| Compound | Method | Result |
|---|---|---|
| Pm3̄m NbIr₃(111) on top of Cmc2₁ Si₂N₂O(100) | r2SCAN+rVV10 | shortest film–substrate distance 2.02 Å |
| Fm-3m Co2MnSi(110) on Pnma CaSnO3(100) | r2SCAN+rVV10 | shortest film–substrate distance 1.78 Å; interface dipole (ID) 0.669 eV |
| Cmcm CaAg(001) on top of P4/nmm SrTiN₂(001) | r2SCAN+rVV10 | shortest film–substrate distance 2.37 Å; interface dipole (ID) 1.74 eV |
| I4/mmm Mn3Ga(001) on F-43m AlP(100) | r2SCAN+rVV10 | shortest film–substrate distance 2.26 Å; interface dipole (ID) -1.78 eV |
| R3̄m PtCoO₂(0001) on top of Fm3̄m Mg₂Sn(111) | r2SCAN+rVV10 | shortest film–substrate distance 2.59 Å; interface dipole (ID) 2.26 eV |
| Immm Nb3B4(001) on Fd-3m Ca2Ta2O7(100) | r2SCAN+rVV10 | shortest film–substrate distance 1.98 Å; interface dipole (ID) -1.07 eV |
| Cmcm ScSi(111) on top of Ia3̄ Sc₂O₃(110) | r2SCAN+rVV10 | shortest film–substrate distance 1.80 Å; interface dipole (ID) 1.95 eV |
| I4₁/amd Sn(110) on top of C2/m Zn₂V₂O₇(111) | r2SCAN+rVV10 | shortest film–substrate distance 2.09 Å; interface dipole (ID) -1.29 eV |
| R3̄m Y₂C(101̄4) on top of I4/mmm K₂MgH₄(001) | r2SCAN+rVV10 | shortest film–substrate distance 2.49 Å; interface dipole (ID) 2.25 eV |
| P3₂21 SiO₂(101̄0) on top of C2/c Ta₂O₅(100) | r2SCAN+rVV10 | shortest film–substrate distance 1.64 Å |
| Fm3̄m Pd(111) on top of R3̄m Bi₂Se₃(0001) | r2SCAN+rVV10 | shortest film–substrate distance 2.38 Å; interface dipole (ID) 0.280 eV |
| P4/mbm YB4(100) on Fdd2 Ag2O3(110) | r2SCAN+rVV10 | shortest film–substrate distance 1.38 Å; interface dipole (ID) -2.76 eV |
| P21/m HfTe3(001) on Fm-3m HgF2(100) | r2SCAN+rVV10 | shortest film–substrate distance 2.22 Å; interface dipole (ID) -2.42 eV |
| P3̄m1 Sc₂C(0001) on top of P3̄m1 Ba₅Ta₄O₁₅(0001) | r2SCAN+rVV10 | shortest film–substrate distance 2.09 Å; interface dipole (ID) 2.25 eV |
| P63/mmc Nb2AlC(0001) on Pmc21 AlGaN2(100) [wurtzite (11-20)] | r2SCAN+rVV10 | shortest film–substrate distance 2.17 Å; interface dipole (ID) 0.65 eV |
| C2/m Nb₆C₅(110) on top of Cmcm Ta₃N₅(001) | r2SCAN+rVV10 | shortest film–substrate distance 2.08 Å; interface dipole (ID) 0.03 eV |
| Pm3̄m Ti₃AlN(111) on top of P6₃/mmc BN(0001) | r2SCAN+rVV10 | shortest film–substrate distance 2.30 Å; interface dipole (ID) 1.39 eV |
| Fm-3m HoTe(100) on Pm-3m BaZrO3(100), fit 2 | r2SCAN+rVV10 | shortest film–substrate distance 2.23 Å; interface dipole (ID) 1.15 eV |
| I4₁md TaP(001) on top of Im3̄m W(110), fit 2 | r2SCAN+rVV10 | shortest film–substrate distance 2.62 Å |
| Fm-3m NbN(100) on P212121 KAs(001) | r2SCAN+rVV10 | shortest film–substrate distance 2.69 Å; interface dipole (ID) 1.83 eV |
| Fddd TiSi₂(001) on top of P6₃mc CdS(0001)A | r2SCAN+rVV10 | shortest film–substrate distance 2.20 Å; interface dipole (ID) -1.13 eV |
| Fd3̄m C(110) on top of Cc Cu₂SiS₃(010) | r2SCAN+rVV10 | shortest film–substrate distance 1.84 Å |
| Fm3̄m Pt(100) on top of Fm3̄m PbSe(100) | r2SCAN+rVV10 | shortest film–substrate distance 2.48 Å; interface dipole (ID) 1.76 eV |
| I41md NbP(001) on C2/c Al2Ge2O7(110) | r2SCAN+rVV10 | shortest film–substrate distance 2.08 Å |
| Fd3̄m LuRh₂(111) on top of F4̄3m CdTe(110) | r2SCAN+rVV10 | shortest film–substrate distance 2.53 Å; interface dipole (ID) -0.29 eV |
| Fm3̄m TiN(100) on top of Pm3̄m KZnF₃(100), fit 2 | r2SCAN+rVV10 | shortest film–substrate distance 1.95 Å; interface dipole (ID) -0.370 eV |
| Pm3̄m NiAl(111) on top of P3̄1m SrSb₂O₆(101̄1) | r2SCAN+rVV10 | shortest film–substrate distance 1.72 Å; interface dipole (ID) -0.715 eV |